sX-LDA run on C4H2N2O4 (space group P2_1/c), at 4.5 GPa finished: calculated band gap E_g = 3.58 eV